{"formula": "triclinic TcAs₂₃Te₂₄Se₂₄", "sg": "P1", "xc": "r2SCAN+rVV10", "net magnetic moment [μB per formula unit]": 0.00}
{"formula": "Ir2NbVO8", "sg": "Pmmm", "xc": "AM05", "net magnetic moment [μB per formula unit]": 0.00}
{"formula": "monoclinic BaNb₃O₇N", "sg": "Cm", "xc": "HSE06 hybrid DFT", "net magnetic moment [μB per formula unit]": 0.00}
{"formula": "monoclinic RbZnFe₂Br₈", "sg": "C2/m", "xc": "r2SCAN+U+rVV10", "net magnetic moment [μB per formula unit]": 9.0}
{"formula": "SrPd2Zn9", "sg": "I41/amd", "xc": "r2SCAN meta-GGA", "net magnetic moment [μB per formula unit]": 0.00}
{"formula": "tetragonal PbWO₄", "xc": "r2SCAN meta-GGA", "net magnetic moment [μB per formula unit]": 0.00}
{"formula": "CeB2", "sg": "P6/mmm", "xc": "r2SCAN meta-GGA", "net magnetic moment [μB per formula unit]": 0.00}
{"formula": "tetragonal Ac₃Ni₄Si₄", "sg": "I4/mmm", "xc": "r2SCAN+rVV10", "net magnetic moment [μB per formula unit]": 0.00}
{"formula": "HfAu2", "sg": "I4/mmm", "xc": "rVV10", "net magnetic moment [μB per formula unit]": 0.00}
{"formula": "RbFeO(SO4)", "sg": "P21", "xc": "r2SCAN meta-GGA", "net magnetic moment [μB per formula unit]": 0.00}
{"formula": "Ge3P5", "sg": "Cm", "xc": "HSE06 hybrid DFT", "net magnetic moment [μB per formula unit]": 0.00}
{"formula": "triclinic Fe₃O₂(SO₄)₂", "sg": "P1̄", "xc": "r2SCAN meta-GGA", "net magnetic moment [μB per formula unit]": 4.00}
{"formula": "NiPdCl6", "sg": "P-31c", "xc": "r2SCAN+U+rVV10", "net magnetic moment [μB per formula unit]": 0.00}
{"formula": "trigonal TlBeSiF₇", "sg": "P3m1", "xc": "r2SCAN0", "net magnetic moment [μB per formula unit]": 0.00}
{"formula": "tetragonal MgCoPd₆", "sg": "P4/mmm", "xc": "r2SCAN meta-GGA", "net magnetic moment [μB per formula unit]": 3.29}
{"formula": "cubic Y₁₂Co₆Si", "sg": "Im3̄", "xc": "r2SCAN meta-GGA", "net magnetic moment [μB per formula unit]": 0.54}
{"formula": "double perovskite Ba₂NiMoO₆", "sg": "Fm3̄m", "xc": "r2SCAN meta-GGA", "net magnetic moment [μB per formula unit]": 0.00}
{"formula": "monoclinic NiPt", "sg": "P2", "xc": "DFT (PBEsol)", "net magnetic moment [μB per formula unit]": 1.04}
{"formula": "tetragonal UAs₂", "sg": "P4/nmm", "xc": "DFT-LDA", "remark": "in its own antiferromagnetic order", "net magnetic moment [μB per formula unit]": 0.00}
{"formula": "LiTiON", "sg": "Imma", "xc": "r2SCAN meta-GGA", "net magnetic moment [μB per formula unit]": 0.00}
{"formula": "Cr4CoIr3C2", "sg": "Cm", "xc": "DFT (PBEsol)", "net magnetic moment [μB per formula unit]": 0.29}
{"formula": "orthorhombic MnFe₁₄Ga", "sg": "Cmmm", "xc": "r2SCAN meta-GGA", "net magnetic moment [μB per formula unit]": 39.62}
{"formula": "monoclinic ZrSn₂Se₆", "sg": "P2₁/m", "xc": "r2SCAN+rVV10", "net magnetic moment [μB per formula unit]": 0.00}
{"formula": "hexagonal Ti₆MnGa₂", "sg": "P6̄2m", "xc": "r2SCAN meta-GGA", "net magnetic moment [μB per formula unit]": 0.00}